tetragonal Ti7ZrBa8O24 (I4mm, #107), conduction-band electrons by HSE06 + SOC => thermopower S with 1e+18 carriers/cm³ at 600 K -585 μV/K, thermopower S with 1e+19 carriers/cm³ at 600 K -386 μV/K, thermopower S with 1e+20 carriers/cm³ at 600 K -190 μV/K, thermopower S with 1e+21 carriers/cm³ at 600 K -51 μV/K
monoclinic Ti4La2O11 (C2/c, #15), conduction-band electrons by HSE06 + SOC (remark: The electrons are so heavy that they may hop rather than move in bands, which the calculation assumes) => thermopower S with 1e+18 carriers/cm³ at 600 K -771 μV/K, thermopower S with 1e+19 carriers/cm³ at 600 K -573 μV/K, thermopower S with 1e+20 carriers/cm³ at 600 K -374 μV/K, thermopower S with 1e+21 carriers/cm³ at 600 K -172 μV/K